1. AgCuIn2Sn2S8 [Imm2]: r²SCAN (remark: signs depend on the cell's orientation) electrons' part of the Pockels coefficient (r33) -1.60 pm/V, electrons' part of the Pockels coefficient (r23) 2.04 pm/V, electrons' part of the Pockels coefficient (r13) -1.07 pm/V, electrons' part of the Pockels coefficient (r51) -1.05 pm/V, electrons' part of the Pockels coefficient (r42) 2.02 pm/V
2. InBiBa2S5 [Cmc21, orthorhombic]: r2SCAN and r2SCAN+rVV10 (remark: signs depend on the cell's orientation) electrons' part of the Pockels coefficient (r51) 0.56 pm/V, electrons' part of the Pockels coefficient (r33) -0.33 pm/V, electrons' part of the Pockels coefficient (r42) -0.52 pm/V, electrons' part of the Pockels coefficient (r23) -0.50 pm/V, electrons' part of the Pockels coefficient (r13) 0.46 pm/V